Calculated properties

Ba5Pu3O12 [P-62m] by DFT (r2SCAN) -> distance to the convex hull 8 meV per atom, atomisation energy per atom 5.87 eV atom⁻¹, density of states at the Fermi level 0.37 per eV per atom, band value of the electronic specific heat coefficient 17.6 mJ/(mol K²), mass per unit volume 7.48 g/cm^3, ΔE$_{f}$ with SOC -3.211 eV atom⁻¹
Hf2Ni2Pt [P4/mbm] by DFT (r2SCAN) -> distance to the convex hull 35 meV per atom, atomisation energy per atom 6.30 eV atom⁻¹, density of states at the Fermi level 0.72 per eV per atom, band value of the electronic specific heat coefficient 8.45 mJ/(mol K²), mass per unit volume 14.47 g/cm^3, ΔE$_{f}$ with SOC -0.756 eV atom⁻¹
Co$_{2}$Nb [P6$_{3}$/mmc], +1.6% biaxial strain in (0001), no Poisson relaxation by PBEsol+DMFT -> linear specific heat coefficient γ 17.952 mJ/(mol K²) [lab value: unstrained Co2Nb (MgCu2 type, Fd-3m): Sommerfeld coefficient 18.9 mJ/(mol K²)]
Pd$_{3}$LaGe$_{2}$ [C2/m] by DFT (r2SCAN) -> distance to the convex hull 0.0 meV per atom, atomisation energy per atom 4.83 eV atom⁻¹, density of states at the Fermi level 0.44 per eV per atom, band value of the electronic specific heat coefficient 6.24 mJ/(mol K²), mass per unit volume 9.01 g/cm^3
Ba2IrGa3 [P63/mmc] by DFT (r2SCAN) -> distance to the convex hull 60 meV per atom, atomisation energy per atom 3.80 eV atom⁻¹, density of states at the Fermi level 0.62 per eV per atom, band value of the electronic specific heat coefficient 8.70 mJ/(mol K²), mass per unit volume 7.69 g/cm^3, ΔE$_{f}$ with SOC -0.517 eV atom⁻¹
Pt$_{2}$Al$_{3}$ by DFT (r2SCAN) -> excess volume relative to the pure elements 1.74 %, energy of formation ΔE$_{f}$ -525 kJ/mol, energy relative to competing phases -28.5 kJ/mol
SrNiO3 [Pm-3m] by PBEsol+DMFT -> linear specific heat coefficient γ 1.960 mJ/(mol K²)
CeAm3O8 [R-3m] by DFT (r2SCAN) -> distance to the convex hull 7 meV per atom, atomisation energy per atom 6.04 eV atom⁻¹, density of states at the Fermi level 0.55 per eV per atom, band value of the electronic specific heat coefficient 15.6 mJ/(mol K²), mass per unit volume 10.54 g/cm^3, ΔE$_{f}$ with SOC -3.333 eV atom⁻¹
Ni$_{2}$GaO$_{5}$B ludwigite by r²SCAN+U -> isochoric molar heat capacity at 50 K 12.6 J/(mol K), isochoric molar heat capacity at 100 K 51.3 J/(mol K), isochoric molar heat capacity at 200 K 117.0 J/(mol K), isochoric molar heat capacity at 298 K 153.9 J/(mol K), isochoric molar heat capacity at 600 K 198.0 J/(mol K), isochoric molar heat capacity at 1000 K 214.2 J/(mol K)
Pd$_{6}$Sr$_{2}$Ge [P$\bar{3}$m1] by DFT (r2SCAN) -> distance to the convex hull 51 meV per atom, atomisation energy per atom 4.15 eV atom⁻¹, density of states at the Fermi level 0.28 per eV per atom, band value of the electronic specific heat coefficient 5.94 mJ/(mol K²), mass per unit volume 8.60 g/cm^3
PtNi$_{2}$Li$_{3}$O$_{6}$ [C2/m] by r²SCAN+U -> distance to the convex hull 4 meV per atom, density of states at the Fermi level 0.48 per eV per atom, band value of the electronic specific heat coefficient 13.6 mJ/(mol K²), mass per unit volume 6.56 g/cm^3, ΔE$_{f}$ with SOC -1.502 eV atom⁻¹
IrRh$_{2}$Ba$_{3}$O$_{9}$ [R$\bar{3}$m] by DFT (r2SCAN) -> distance to the convex hull 17 meV per atom, atomisation energy per atom 5.15 eV atom⁻¹, density of states at the Fermi level 0.41 per eV per atom, band value of the electronic specific heat coefficient 14.4 mJ/(mol K²), mass per unit volume 7.59 g/cm^3, ΔE$_{f}$ with SOC -1.851 eV atom⁻¹
SrMg$_{2}$SbBi [P3m1] by PET-OMAD-S (machine-learned potential) -> lowest zone-center optical phonon frequency (negative if imaginary) 63.70 cm-1, directionally averaged linear coefficient of thermal expansion (CTE) at 300 K 14.30 10⁻⁶/K, basal-plane linear expansion coefficient α$_{⊥}$ at 300 K 7.485 10⁻⁶/K, α$_{c}$ at 300 K 27.92 10⁻⁶/K, overall Grueneisen parameter (T = 300 K) 1.170, C$_{p}$(300 K) 121.40 J/(mol K)
NiCoFe$_{2}$B$_{4}$ [Amm2] by PBEsol+DMFT -> linear specific heat coefficient γ 31.416 mJ/(mol K²)
copper indium telluride (CuInTe2) [I$\bar{4}$2d] by r²SCAN, quasi-harmonic to first order, at constant pressure, with the electrons' part, if any -> r2SCAN-calculated heat capacity Cp at 300 K 98.0 J/(mol K)
CuN$_{2}$H$_{6}$Br [C2/c] by r²SCAN+rVV10 -> vibrational contribution to the entropy at 50 K 31 J/(mol K), vibrational contribution to the entropy at 100 K 71 J/(mol K), vibrational contribution to the entropy at 200 K 131 J/(mol K), vibrational contribution to the entropy at 298 K 175 J/(mol K), vibrational contribution to the entropy at 600 K 272 J/(mol K), vibrational contribution to the entropy at 1000 K 361 J/(mol K)
Ga$_{2}$In$_{2}$Co$_{2}$Fe [Fmmm] by PBEsol+DMFT -> linear specific heat coefficient γ 26.215 mJ/(mol K²)
WMo3Te2Se6 [P-6m2] by r²SCAN+rVV10 -> vibrational contribution to the entropy at 50 K 32 J/(mol K), vibrational contribution to the entropy at 100 K 114 J/(mol K), vibrational contribution to the entropy at 200 K 264 J/(mol K), vibrational contribution to the entropy at 298 K 371 J/(mol K), vibrational contribution to the entropy at 600 K 571 J/(mol K), vibrational contribution to the entropy at 1000 K 722 J/(mol K)
ZnNiBa$_{2}$ [P6$_{3}$/mmc], double counting: fixed, bands: r2scan, kelvin: 600 by r²SCAN+DMFT at 600 K with a fixed double counting -> DMFT magnetic-ion character of the band-edge states (lesser of the two edge values, 0 if there is no gap or a broad band defines it) 0.00 %, electronic heat capacity coefficient by DMFT 5.56 mJ/(mol K²)
VZr$_{2}$CN$_{2}$ [Cm] by PBEsol+DMFT -> linear specific heat coefficient γ 14.226 mJ/(mol K²)
Ti2CoAu [P4/mmm] by PBEsol+DMFT -> linear specific heat coefficient γ 17.132 mJ/(mol K²)
amorphous In39Ga30Zn19Sn12 oxide by r²SCAN+rVV10 (remark: a learned potential made the glass) -> phonon entropy at 300 K 2.57 k_B per atom, energy of zero-point motion 64.0 meV per atom
Ti3Sn [Cmcm] by PBEsol+DMFT -> linear specific heat coefficient γ 10.540 mJ/(mol K²)
Zr$_{4}$HfC$_{4}$ [I4/m] by a learned potential, quasi-harmonic to first order, at constant pressure, without any electrons' part, on a structure that the potential relaxed and DFT didn't -> C$_{p}$ at 300 K (MLIP) 174.6 J/(mol K)